| compound | symmetry | system | method | remark | result | experimental value |
|---|---|---|---|---|---|---|
| YAl7N8 | #8 | 600 K | r2SCAN meta-GGA | - | phonon frequency below which 50% of the heat is carried 112 cm^-1; phonon frequency below which 90% of the heat is carried 414 cm^-1 | - |
| SAt2O6 | #15 | - | r2SCAN+rVV10 | - | mean S Bader volume 3.5 Å^3; mean At Bader volume 26.1 Å^3; mean O Bader volume 15.7 Å^3 | - |
| Bi4Ge3O12 | I-43d | - | SCAN | - | cell parameter a 10.509 angstrom | a = 10.52 Å |
| NdMg2Ni9 | #166 | - | r2SCAN meta-GGA | - | free-carrier plasma frequency 3.28 eV; √⟨v_F²⟩ 2.85 ×10⁵ m/s; ρ_0 × λ 14.9 ×10⁻¹⁶ Ω m²; plasma frequency along the direction where it is lowest 2.97 eV; maximum plasma energy ħω_p 3.43 eV; ρλ along the most favorable axis 13.9 ×10⁻¹⁶ Ω m² | - |
| La2Mg3SiP6 | #62 | - | r2SCAN meta-GGA | - | formation energy relative to the convex hull 0.0 meV atom⁻¹; cohesion energy 4.19 eV atom⁻¹; calculated density 3.70 g/cc | - |
| Al2Sn3SiO11 | #1 | - | SevenNet-0+D3(BJ) (machine-learned potential) | - | formation energy from the elements -2.09 eV atom⁻¹ | - |
| SrAuScTe3 | P21/m | electrons | r2SCAN + SOC | The undoped crystal's own electrons and holes change the coefficient by 10 μV/K or more up to 10¹⁸ per cm³ at 300 K, up to 10¹⁹ at 600 K and up to 10¹⁹ at 900 K, and the second set's often at heavier doping and lower temperature too. Those values, of which some even have their sign reversed, hang on the gap, and on giving electrons and holes the same relaxation time. r2SCAN usually makes a gap too narrow. HSE06 gives these bands a gap of 0.57 eV | thermoelectric power at 900 K and a carrier density of 1e+19 cm⁻³ -88 uV/K; thermoelectric power at 900 K and a carrier density of 1e+20 cm⁻³ -177 uV/K; thermoelectric power at 900 K and a carrier density of 1e+21 cm⁻³ -56 uV/K | - |
| rock-salt ScSb | Fm-3m | (110) surface, ending in ScSb over ScSb | r2SCAN+rVV10 | - | direction-averaged surface stress (tensile positive) 1.3 N/m | - |
| lithium oxide (Li2O) | #225 | (331) slab, top layer Li, then O, from the bulk band edges | HSE06 hybrid DFT | - | CBM depth below vacuum -1.11 eV | - |
| Sr2AuCuAs2 | #187 | - | WC | - | atomic volume 23.3 A^3/atom | - |
| GaAlNP | P3m1 | - | HSE06 hybrid DFT | - | lowest ω_opt(Γ) (< 0 if imaginary) 72.54 cm^-1 | - |
| GeP2S6 | #146 | - | HSE06 + SOC | - | thermoelectric power of the undoped crystal parallel to the a axis at 900 K -198 uV/K; thermopower S (undoped, c direction, 900 K) -647 uV/K | - |
| Na(110) on WSi2(110) (molybdenum disilicide structure) | - | - | r2SCAN+rVV10 | - | reversible work per unit area to separate the interface into two free surfaces 1.12 J/m2; min(W_sep, 2γ_metal) 0.53 J/m2; contact angle (CA) 0 °; interlayer distance at the interface 2.64 angstrom | - |
| Co2Fe5S8 | P-42m | - | r2SCAN meta-GGA | - | formation energy from the elements -0.50 eV atom⁻¹ | - |
| c-zirconium(IV) nitride | #220 | O_N defect, in equilibrium with the host's decomposition products | r2SCAN with HSE06 band edges | further charges may be stable | defect formation energy of the 0 charge state for E_F at the valence band edge 1.05 eV | - |
| Zn3Mn9O16 | #115 | 600 K | r2SCAN+U | - | phonon thermal conductivity 7.4 W/(m K); monoisotopic lattice thermal conductivity 7.4 W/(m K); lattice thermal conductivity including grain-boundary scattering (100 nm grains) 5.2 W/(m K); lattice thermal diffusivity 2.1 mm²/s; constant-volume heat capacity 3.51 MJ/(m³ K); heat-capacity-weighted anharmonic phonon linewidth as a percentage of frequency 3.3 | - |